Simulation summary

monoclinic Ba2SnTe2Se2 [P21/m] | r2SCAN+rVV10 | energy above hull: 0.0 meV/atom | cohesive energy: 4.10 eV/atom | density: 5.43 g/cm³ | formation energy with spin-orbit coupling: -1.474 eV/atom
hexagonal RbSc(SeO3)2 [P63mc] | r2SCAN (remark: signs depend on the cell's orientation) | second-harmonic coefficient (d33): -1.04 pm/V | second-harmonic coefficient (d31): -0.32 pm/V